DFT results

Gd4NiHf2O12(02-1) (P-1, triclinic)
functional: r2SCAN
remark: on (02−1), C next to Ni, H to Ni and O
E_a(CH4(g) dissociative adsorption, this run's XC functional): 0.50 eV
CH4 dissociation barrier relative to the adsorbed molecule at the DFT level used: 0.69 eV
E_TS for CH4 dissociation with this run's functional: 0.50 eV